Simulation summary

GeMn4SnTi2 (space group P4/mmm, No. 123) / DFT (PBEsol) / magnetic moment: 3.91 μB per formula unit
BeLiSb (space group F-43m, No. 216) / hybrid DFT (HSE06) / total spin moment per formula unit: 0.00 μB
K2Mg3S4 (space group P2/c, No. 13) / r²SCAN+rVV10 / magnetic moment: 0.00 μB per formula unit
Rb2InCrBr6 (space group Fm-3m) / r²SCAN+U+rVV10 / magnetic moment: 0.00 μB/formula unit
C3Cr4O (space group Cmmm, No. 65) / optPBE-vdW (remark: another spin order may be lower) / total spin moment: 7.57 μB per formula unit
spinel Cr2HgS4 / DFT (PBEsol) / total spin moment per formula unit: 5.98 μB
GdPt2Si2 (space group P4/nmm, No. 129) / DFT (PBEsol) (remark: other calculations of this phase find no net moment) / magnetic moment: 7.03 μB per formula unit
Cu4Al4TeS7 (space group P1) / SCAN / total magnetic moment: 0.00 μB per formula unit
R-Nb2O5 (space group C2/m) / r²SCAN+rVV10 / magnetic moment: 0.00 μB/formula unit
Hf2VAuN (space group P4/mmm) / DFT (r2SCAN) / total spin moment: 0.00 μB/formula unit
ilmenite NiTiO3 (space group R-3) / AM05+U (remark: not the ground state) / magnetic moment per formula unit: 2.0 μB
F4InLi (space group Pbcn, No. 60) / r²SCAN+rVV10 / magnetic moment: 0.00 μB per formula unit
Ba3N4Zn3 (space group Pmmn, No. 59) / DFT (r2SCAN) / total magnetic moment: 0.00 μB per formula unit
CdI2-type Te2V / LDA (VWN) / net magnetic moment: 0.49 μB per formula unit
O14Sc7Y3 (space group Amm2, No. 38) / DFT (r2SCAN) / magnetic moment: 0.00 μB per formula unit
CoMgO2 (space group R-3m, No. 166) / vdW-DF2 (remark: other calculations of this phase find no net moment) / magnetic moment: 3.0 μB/formula unit
EuGe (space group Cmcm, No. 63) / DFT (r2SCAN) / magnetic moment: 7.2 μB per formula unit
Fe3Si (space group Fm-3m, No. 225) / TPSS / net magnetic moment: 4.91 μB per formula unit
NiNbGe2 (space group P4/nmm) / DFT (r2SCAN) (remark: other calculations of this phase find no net moment) / net magnetic moment per f.u.: 0.55 Bohr magnetons
Cr2O10Sr4Ti (space group Imm2, No. 44) / DFT (r2SCAN) (remark: another spin order may be lower) / net moment per formula unit: 3.99 μB
half-Heusler RhSbTh / DFT (PBE) / total magnetic moment per formula unit: 0.00 μB
B6Ba7IrO18 (space group R-3, No. 148) / DFT (r2SCAN) / magnetic moment per formula unit: 1.00 μB
La2O7Pb2 (space group Fd-3m, No. 227) / r²SCAN+rVV10 / magnetic moment: 0.00 μB per formula unit
Ta49As6Se17 (space group Pmm2) / r²SCAN+rVV10 / magnetic moment: 0.00 μB per formula unit
FePt (space group Pmma, No. 51) / DFT (r2SCAN) / net magnetic moment: 3.55 μB per formula unit
CsS6Ta3 (space group P6_3/mcm, No. 193) / DFT (r2SCAN) / magnetic moment: 0.00 μB per formula unit
GeHg17Mg18S36 (space group C2, No. 5) / r²SCANh / total magnetic moment per formula unit: 0.00 μB
GeTi (space group Pnma, No. 62) / DFT (r2SCAN) / net moment: 0.00 μB/formula unit
FSbSeSr (space group C2/m, No. 12) / r²SCAN+rVV10 / total spin moment: 0.00 μB/formula unit
Mn3SiZr2 (space group R-3m, No. 166) / DFT (r2SCAN) / total magnetic moment per formula unit: 1.59 μB
GaO4P (space group Imma, No. 74) / DFT (r2SCAN) / magnetic moment: 0.00 μB/formula unit
CoMnSb4 (space group P2/m, No. 10) / DFT (PBE) (remark: another spin order may be lower) / total magnetic moment: 2.00 μB/formula unit